Calculated properties

According to r²SCAN+rVV10, tetragonal MgScZn (P4/nmm) has a volume of the conventional unit cell (Z = 2) of 117.7 Å³. According to Stillinger-Weber (force field), rhombohedral CdS (R3m) has a volume of the conventional unit cell (hexagonal axes) of 596.0 Å³ and a number of atoms in the cell of 24. At the LDA level, MgCdZn2Te4 (P-42m) shows a volume of the conventional unit cell of 241.6 Å³ and a number of formula units Z of 1. According to r²SCAN, monoclinic TiMoN3 (C2/m) has a volume of the conventional unit cell of 610.8 Å³ and a number of formula units Z of 12. At the r²SCAN+rVV10 level, monoclinic C3H9Cl3GaOP (Cc) shows a volume of the conventional unit cell (72 atoms) of 958.3 Å³. According to GGA-PBE, Tl4GaCl5 (I4) has a volume of the conventional unit cell (20 atoms) of 678.6 Å³ and a volume per atom of 33.93 Å³. According to PET-OMAD-S (machine-learned potential), monoclinic Al3In2NAs3Sb (Cm) has a volume of the conventional unit cell of 449.1 Å³ and a number of formula units Z of 2. At the BEEF-vdW level, spinel ZnGa2O4 shows a volume of the conventional unit cell (56 atoms) of 609.9 Å³ and a volume per atom of 10.89 Å³. At the MS1 level, monoclinic SnZnSeTe (Pm) shows a volume of the conventional unit cell of 120.7 Å³ and a number of atoms in the cell of 4. According to r²SCAN+rVV10, tetragonal SnI2 (P4_2/mmc) has a volume of the conventional unit cell of 505.0 Å³, a number of formula units Z of 4 and a volume per atom of 42.08 Å³. According to MACE-MPA-0 (machine-learned potential), orthorhombic BeZn2Se3 (Immm) has a volume of the conventional unit cell (Z = 2) of 212.0 Å³. According to r²SCAN, rhombohedral Sc2SeP (R-3m) has a volume of the conventional unit cell (hexagonal axes, 12 atoms) of 235.3 Å³. At the r²SCAN+rVV10 level, hexagonal K12OS5 (P-62m) shows a volume of the conventional unit cell of 495.5 Å³ and a number of formula units Z of 1. At the PBE+D3(BJ) level, Sc2Bi2AsCl (P3m1) shows a volume of the conventional unit cell of 300.8 Å³ and a number of atoms in the cell of 12. At the r²SCAN level, SrZnSnSe4 (Ama2) shows a volume of the conventional unit cell of 801.6 Å³ and a number of formula units Z of 4. At the HSE level, Cs2RbAsF6 (Fm-3m) shows a volume of the conventional unit cell (Z = 4) of 859.8 Å³. According to GGA-PBE, AlH3 (R-3c) has a volume of the conventional unit cell (hexagonal axes) of 207.2 Å³ and a number of atoms in the cell of 24. At the r²SCAN level, monoclinic YB3O6 (C2) shows a volume of the conventional unit cell (20 atoms) of 236.8 Å³. At the GGA-PBEsol level, tetragonal Ca2La4Hf2ON (I4/mmm) shows a volume of the conventional unit cell (Z = 2) of 485.1 Å³. At the r²SCAN level, trigonal ScCo3Al2 (P-3m1) shows a volume of the conventional unit cell (Z = 2) of 150.8 Å³. At the HSEsol level, monoclinic La2Ti2O7 (P2_1) shows a volume of the conventional unit cell of 542.1 Å³ and a number of formula units Z of 4. At the r²SCAN level, rhombohedral CuAu3InSb (R3m) shows a volume of the conventional unit cell (hexagonal axes) of 347.4 Å³, a number of atoms in the cell of 18 and a volume per atom of 19.30 Å³. At the HSE level, Mn3Sn2Al (Cmmm) (remark: not the ground state) shows a volume of the conventional unit cell (Z = 2) of 236.5 Å³. At the r²SCAN level, Mg3IrAl5 (P-62m) shows a volume of the conventional unit cell of 155.1 Å³ and a number of formula units Z of 1.